First-principles data

r²SCAN gives GeScV in #129 a conventional cell volume (Z = 2) of 102.1 Å³ and a volume per atom of 17.01 Å³.
r²SCAN gives Cd3HgZn2Te3Se3 in Cm a cell volume V (24 atoms) of 715.2 Å³.
SevenNet-0+D3(BJ) (machine-learned potential) gives HfO₆Sr₂Ti in #225 a cell volume of 518.2 Å³ and a number of formula units Z of 4.
SevenNet-0 (machine-learned potential) gives CoFe in #65 (remark: doubtful: it relaxed to a cell whose proportions differ from the given one's by over 8%) a volume of the conventional unit cell of 45.33 Å³, a number of formula units Z of 2 and a volume per atom of 11.33 Å³.